DFT results

We ran SevenNet-l3i5 (machine-learned potential) on Re3SnGe2 [P6/mmm] and found that its unit cell volume (Z = 1) is 111.2 Å³.

When PtHg [P4/mmm] is calculated with r2SCAN+rVV10, the unit cell volume is 34.62 Å³ and the number of atoms in the cell is 2.

When InGaAsSb [Pmm2] is calculated with MACE-MPA-0 (machine-learned potential), the unit cell volume is 119.2 Å³ and the number of atoms in the cell is 4.

We ran r2SCAN on RuIr2Ge7 [I4/mmm] and found that its unit cell volume (40 atoms) is 656.4 Å³.

When In3Al2AsSb4 [R3m] is calculated with SevenNet-l3i5 (machine-learned potential), the unit cell volume (hexagonal axes) is 978.9 Å³, the number of formula units Z is 3 and the volume per atom is 32.63 Å³.

When Pt5Cu2Al7 [Cmmm] is calculated with BEEF-vdW, the unit cell volume (28 atoms) is 405.3 Å³.

We ran revPBE on KAg2SbS4 [I-42m] and found that its unit cell volume (16 atoms) is 448.0 Å³.

We ran r2SCAN on La4Al2O [I4/mmm] and found that its unit cell volume is 404.3 Å³ and its number of atoms in the cell is 14.

We ran r2SCAN on Ag3Mg4Mo6O24 [P-1] and found that its unit cell volume (Z = 1) is 533.9 Å³.

When HfSnO4 [C2/c] is calculated with rev-vdW-DF2, the unit cell volume (24 atoms) is 273.4 Å³.

We ran r2SCAN+U on Sr15Ni16NbO48 [P1] and found that its unit cell volume is 967.2 Å³ and its number of formula units Z is 1.

When WNb3 [P4/mmm] is calculated with MACE-MPA-0 (machine-learned potential), the unit cell volume is 70.83 Å³, the number of atoms in the cell is 4 and the volume per atom is 17.71 Å³.

When In3PAsSb [P3m1] is calculated with PET-OMAD-S (machine-learned potential), the unit cell volume (6 atoms) is 175.5 Å³.

We ran PBEsol on CaSrHf2O6 [P4/mmm] and found that its unit cell volume is 135.5 Å³ and its number of formula units Z is 1.

When ScAlN2 [P4/mmm] is calculated with PBEsol, the unit cell volume (4 atoms) is 39.71 Å³ and the volume per atom is 9.928 Å³.

We ran r2SCAN on Li4Au2InSn [P4/mmm] and found that its unit cell volume is 131.1 Å³ and its number of atoms in the cell is 8.

When TaW [P4/nmm] is calculated with PBEsol, the unit cell volume (Z = 2) is 66.25 Å³.

When C7H12O4 [P-1] is calculated with r2SCAN+rVV10, the unit cell volume is 363.9 Å³, the number of formula units Z is 2 and the volume per atom is 7.910 Å³.

We ran r2SCAN on BaCrIr5P2 [P4/mmm] and found that its unit cell volume is 153.0 Å³, its number of formula units Z is 1 and its volume per atom is 17.00 Å³.

We ran r2SCAN on Na3WO4Cl [P4/nmm] and found that its unit cell volume (18 atoms) is 298.4 Å³.

We ran SCAN on NaCl-type gallium telluride and found that its unit cell volume is 197.6 Å³ and its number of atoms in the cell is 8.

When Al5NAs2Sb2 [R3m] is calculated with N12, the unit cell volume (hexagonal axes) is 659.8 Å³ and the number of atoms in the cell is 30.

We ran PBEsol on BeAg2SiS4 [P1] and found that its unit cell volume is 446.9 Å³, its number of atoms in the cell is 24 and its volume per atom is 18.62 Å³.

We ran r2SCAN on Pb2TiTcO6 [Pnc2] and found that its unit cell volume is 251.2 Å³ and its number of atoms in the cell is 20.

When Cs3Sr2NpSe6 [C2/m] is calculated with r2SCAN+rVV10, the unit cell volume is 833.8 Å³ and the number of atoms in the cell is 24.

When LuYPtAg [F-43m] is calculated with r2SCAN, the unit cell volume (16 atoms) is 343.2 Å³ and the volume per atom is 21.45 Å³.

When cubic niobium-tin is calculated with r2SCAN+rVV10, the unit cell volume is 150.1 Å³ and the number of atoms in the cell is 8.

When HfNbZnC [P-3m1] is calculated with optB88-vdW, the unit cell volume is 124.5 Å³, the number of atoms in the cell is 8 and the volume per atom is 15.56 Å³.

When AuLaO2 [R-3m] is calculated with HSE06, the unit cell volume (hexagonal axes) is 232.0 Å³ and the number of formula units Z is 3.

We ran r2SCAN+rVV10 on RbSiHS [P21/m] and found that its unit cell volume is 183.3 Å³ and its number of formula units Z is 2.

We ran r2SCAN+D3(BJ)-ATM on ScZn2 [P-62m] and found that its unit cell volume (Z = 3) is 150.6 Å³ and its volume per atom is 16.73 Å³.

When SrMg2As2 [P-3m1] is calculated with PET-OMAD-S (machine-learned potential), the unit cell volume (Z = 1) is 122.8 Å³.